Computed values

r2SCAN gives the scandium indium oxide Sc3InO (Pm-3m, #221) a mean Bader effective charge QB of Sc of 1.34 e, a mean Bader effective charge QB of In of -2.39 e and a mean Bader effective charge QB of O of -1.62 e. r2SCAN predicts that the Sr-Ca-Ag-Zn compound SrCaAg2Zn2 (P-3m1, #164) has a mean Bader effective charge QB of Sr of 1.39 e, a mean Bader effective charge QB of Ca of 1.38 e, a mean Bader effective charge QB of Ag of -0.99 e and a mean Bader effective charge QB of Zn of -0.40 e. r2SCAN gives the calcium zinc gallium silicide Ca2Zn4Ga3Si (P-4m2, #115) a mean Bader effective charge QB of Ca of 1.39 e, a mean Bader effective charge QB of Zn of -0.23 e, a mean Bader effective charge QB of Ga of -0.44 e and a mean Bader effective charge QB of Si of -0.53 e. r²SCAN+rVV10 predicts that the niobium vanadium sulfide NbVS4 (Pm, #6) has a mean Bader effective charge QB of Nb of 1.81 e, a mean Bader effective charge QB of V of 1.48 e and a mean Bader effective charge QB of S of -0.82 e. r2SCAN predicts that the lanthanum iron carbide LaFe2C2 (Fddd, #70) has a mean Bader effective charge QB of La of 1.48 e, a mean Bader effective charge QB of Fe of 0.56 e and a mean Bader effective charge QB of C of -1.30 e. r2SCAN gives the calcium chromium rhodium phosphide CaCrRhP2 (I-4m2, #119) a mean Bader effective charge QB of Ca of 1.39 e, a mean Bader effective charge QB of Cr of 0.83 e, a mean Bader effective charge QB of Rh of -0.54 e and a mean Bader effective charge QB of P of -0.84 e. r2SCAN predicts that the Zr-Cu-Sn compound Zr10CuSn7 (P-31m, #162) has a mean Bader effective charge QB of Zr of 1.14 e, a mean Bader effective charge QB of Cu of -1.06 e and a mean Bader effective charge QB of Sn of -1.48 e. r2SCAN gives CsPbBrF2 (Cmcm) a mean Bader effective charge QB of Cs of 0.87 e, a mean Bader effective charge QB of Pb of 1.50 e, a mean Bader effective charge QB of Br of -0.79 e and a mean Bader effective charge QB of F of -0.79 e. r2SCAN predicts that Sc3PdGa2AlGe2 (Amm2) has a mean Bader effective charge QB of Sc of 1.51 e, a mean Bader effective charge QB of Pd of -1.95 e, a mean Bader effective charge QB of Ga of -0.21 e, a mean Bader effective charge QB of Al of 1.48 e and a mean Bader effective charge QB of Ge of -1.81 e. r²SCAN+rVV10 gives Cs2OsCl5F (I4mm) a mean Bader effective charge QB of Cs of 0.88 e, a mean Bader effective charge QB of Os of 1.68 e, a mean Bader effective charge QB of Cl of -0.56 e and a mean Bader effective charge QB of F of -0.65 e. r2SCAN predicts that the calcium tin nitride Ca9Sn3N2 (P-3m1, #164) has a mean Bader effective charge QB of Ca of 1.31 e, a mean Bader effective charge QB of Sn of -2.42 e and a mean Bader effective charge QB of N of -2.03 e. r2SCAN gives the uranium chromium phosphide U2Cr30P19 (P-6, #174) a mean Bader effective charge QB of U of 1.43 e, a mean Bader effective charge QB of Cr of 0.76 e and a mean Bader effective charge QB of P of -1.35 e.